PET-OMAD-S (machine-learned potential) gives tetragonal AgCuAl2S4 (space group I-4, #82) a cell volume (Z = 2) of 309.0 Å³ and a volume per atom of 19.31 Å³.
PBE+D3(BJ) predicts that tetragonal SnMgO2 (space group P4mm, #99) has a cell volume (Z = 1) of 68.37 Å³.
DFT-r2SCAN predicts that tetragonal Sc2Tc (space group I4/mmm, #139) has a cell volume (6 atoms) of 120.5 Å³.
PET-OMAD-S (machine-learned potential) predicts that cubic indium suboxide (space group Fd-3m, #227) has a cell volume (24 atoms) of 1268 Å³ and a volume per atom of 52.83 Å³.
DFT-PBEsol gives orthorhombic CoNiInSb (space group Pmma, #51) a cell volume of 133.8 Å³, a number of atoms in the cell of 8 and a volume per atom of 16.73 Å³.
DFT (LDA) predicts that cubic TiV2Mo (space group F-43m, #216) has a cell volume (Z = 4) of 220.2 Å³.
DFT-PBE gives cubic Mg3CuO4 (space group Pm-3m, #221) a cell volume of 76.47 Å³, a number of atoms in the cell of 8 and a volume per atom of 9.559 Å³.
DFT-r2SCAN predicts that orthorhombic zirconium disilicide (space group Cmcm, #63) has a cell volume of 201.0 Å³, a number of formula units Z of 4 and a volume per atom of 16.75 Å³.
r2SCAN+U+rVV10 gives monoclinic SnVO2 (space group Pc, #7) a cell volume (64 atoms) of 919.0 Å³.
DFT-PBEsol gives TbAlGeTe (space group P3m1) a cell volume (4 atoms) of 103.6 Å³ and a volume per atom of 25.89 Å³.
DFT-r2SCAN gives monoclinic Zr3C2N (space group C2/m, #12) a cell volume (12 atoms) of 153.3 Å³ and a volume per atom of 12.77 Å³.
r2SCAN0 predicts that rhombohedral La3Sm2ErTh5O17 (space group R3m, #160) has a cell volume (hexagonal axes, 84 atoms) of 1325 Å³ and a volume per atom of 15.77 Å³.